compound; space group; system; theory; remark; lowest optical phonon frequency at Γ (imaginary shown as negative) [cm^-1]
CY2 electride; R-3m; under +1.5% shear between [11-20] and [1-100]; PET-OMat-S (machine-learned potential); -; 129.5
orthorhombic Cd3MgSe2Te2; Cmm2; -; PBEsol; -; 35.71
cubic CuO4V2; Fd-3m; -; PET-OMat-S (machine-learned potential); not the ground state; -169.2
Cr2Zn2CoNi; Amm2; -; PET-OMat-S (machine-learned potential); -; 166.7